## Na₂CuAsS₄ (I4̄)
r2SCAN+rVV10 results
magnetic moment: 0.00 μB/atom

## C₁₅H₁₁CuN₁₁ (P1̄)
r2SCAN+rVV10 results
magnetic moment: 0.03 μB/atom

## LaVMnB6 (Imm2)
r2SCAN results
magnetic moment: 0.29 μB/atom

## Ti₅W₃In₂ (P6₃/mmc)
r2SCAN results
magnetic moment: 0.00 μB/atom

## Zn4Ga2Te5 (I41/amd)
r2SCAN+rVV10 results
magnetic moment: 0.00 μB/atom

## AgMn3(CO3)4 (R32)
r2SCAN+U results
magnetic moment: 0.70 μB/atom

## Sn₃Ge (P4̄m2)
r2SCAN results
magnetic moment: 0.00 μB/atom

## NaYMnWO₆ (P2₁)
r2SCAN+U results
magnetic moment: 0.00 μB/atom

## NaAu₃Ga₄S₈ (Pbam)
r2SCANh results
magnetic moment: 0.00 μB/atom

## Na₃CaW₄N₈ (R3m)
r2SCAN results
remark: the magnetic order is undecided
magnetic moment: 0.06 μB/atom

## Tl₂PbPuCl₈ (P2/m)
r2SCAN+rVV10 results
magnetic moment: 0.33 μB/atom

## V₆PtAu (Pm3̄)
r2SCAN results
magnetic moment: 0.00 μB/atom

## Mn₃Al₂Sn₅Si₄ (P4/mmm)
r2SCAN results
magnetic moment: 0.00 μB/atom

## SrRu₂H₆ (Fd3̄m)
HSE06 results
magnetic moment: 0.00 μB/atom

## Sc₃CrAl₃Si₂ (P6̄2m)
r2SCAN results
magnetic moment: 0.00 μB/atom

## Pt₃Bi₂S₂ (I2₁3)
r2SCAN results
magnetic moment: 0.00 μB/atom